Calculated properties

Q: What does DFT (r2SCAN) give for LiNi2P2 (space group I4/mmm)?
A: The 1D u_rms(Li) at 0 K is 0.104 Å, the 1D u_rms(Ni) at 0 K is 0.043 Å and the 1D u_rms(P) at 0 K is 0.046 Å.

Task: estimate the hybrid DFT (HSE06) result for beta-TaNO (+2% biaxial strain parallel to (001)).
Answer: calculated energy gap 3.02 eV
As measured, unstrained TaNO (P21/c) has a band gap of 2.5 eV (approximate value).

Q: What does HSE06 + SOC give for a Hg0.125Zn0.8125Mg0.0625Te/AlGaSb (50% Al) heterostructure, coherently strained to (110)-oriented GaSb?
A: The VBM of Hg0.125Zn0.8125Mg0.0625Te relative to Al0.5Ga0.5Sb is -0.494 eV, the calculated band gap of Hg0.125Zn0.8125Mg0.0625Te is 1.62 eV and the calculated band gap of Al0.5Ga0.5Sb is 1.15 eV.

Task: estimate the WC result for Pd2GeSi (space group Pmc21) (lattice fixed to that of Ni2GeSi).
Answer: N(E) within ~0.2 eV of E_F 0.224 states/eV per atom

Q: What does AM05 give for GdAgGe (space group P-62m)?
A: The E_form is -0.69 eV per atom.

Task: estimate the hybrid DFT (HSE06) result for the (010) surface of Ti2NbB4 (space group Immm) (8.1 Å film).
Answer: calculated energy gap 0.00 eV

Task: estimate the DFT (r2SCAN) result for Ir3Tm5 (space group P63/mcm) (remark: 4f levels left out).
Answer: calculated energy gap 0.00 eV

Q: What does HSE06 + SOC give for holes in SrGeWO6 (space group P312)?
A: The thermoelectric power at 600 K and a carrier density of 1e+18 cm⁻³ is 869 μV/K, the thermoelectric power at 600 K and a carrier density of 1e+19 cm⁻³ is 671 μV/K, the thermoelectric power at 600 K and a carrier density of 1e+20 cm⁻³ is 473 μV/K and the thermoelectric power at 600 K and a carrier density of 1e+21 cm⁻³ is 276 μV/K.

Task: estimate the hybrid DFT (HSE06) result for ZnErCsTe3 (space group Cmcm).
Answer: ε_inf 5.91, n 2.43, refractive index anisotropy (Δn) 0.385, below-bandgap Fresnel reflectance 0.174 and electronic polarizability α_e 31.2 Å³ per formula unit

Task: estimate the DFT-PBEsol result for Mg3Cd3HfO8 (space group C2/m).
Answer: Hill shear modulus 53.58 GPa, Hill Young's modulus E_H 140.9 GPa, frequency of the highest optical mode at Γ in the computed cell 613.5 cm^-1, mixing energy relative to Mg6HfO8 and Cd6HfO8 in the Fm-3m structure 59.12 meV/atom, Hill-averaged Poisson ratio 0.315 and longitudinal sound velocity v_l (polycrystalline) 5.538 km/s

Q: What does DFT (r2SCAN) give for PrSF (space group P4/nmm) (calculated at 300 K)?
A: The phononic part of the thermal conductivity is 5.5 W/m·K, the monoisotopic lattice thermal conductivity is 5.5 W/m·K, the lattice thermal conductivity at a grain size of 100 nm is 3.9 W/m·K, the phonon thermal diffusivity is 2.7 mm²/s, the isochoric heat capacity Cv is 2.04 MJ/(m³ K) and the anharmonic linewidth/frequency (heat-capacity-weighted, %) is 2.0.

Task: estimate the hybrid DFT (HSE06) result for ErRbGeBr6 (space group P312) (remark: 4f levels left out).
Answer: calculated energy gap 4.38 eV

Task: estimate the SCAN result for tetraindium tritelluride (space group Pnnm).
Answer: calculated direct band gap 0.29 eV
As measured, it has a band gap of 0.48 eV (In4Se3 type, orthorhombic, direct).

Q: What does r2SCAN+rVV10 give for In2ZnTe2S2 (space group C2)?
A: The hole effective mass along a is 0.14 m₀, the m*_h,b is 1.3 m₀ and the out-of-plane hole effective mass (⊥ ab) is 10 m₀.

Q: What does DFT (r2SCAN) give for TaGaSr4O8 (space group Cmmm)?
A: The O 2p orbital occupancy per atom is 5.1 and the O 2p-band center vs. VBM (occupied states) is -1.94 eV.

Task: estimate the r2SCAN with HSE06 band edges result for a N substitutional on S (N_S) in NaKS (space group Pnma) (in the growth environment that most promotes this defect).
Answer: defect formation energy at mid-gap 2.49 eV